Computed values

We ran r2SCAN meta-GGA on GdScO₃ (gadolinium scandate) (No. 73) and found that its unit cell volume is 1102 Å³, its number of atoms in the cell is 80 and its volume per atom is 13.77 Å³.

When Na₂AuCuSe₂ (No. 12) is calculated with SG4, the unit cell volume (12 atoms) is 302.7 Å³.

We ran PET-OMAD-S (machine-learned potential) on Li₃Al₂ (No. 166) and found that its unit cell volume (hexagonal axes, Z = 3) is 239.0 Å³ and its volume per atom is 15.93 Å³.

When HoTi2Al (Cmmm) is calculated with r2SCAN meta-GGA, the unit cell volume (80 atoms) is 1647 Å³.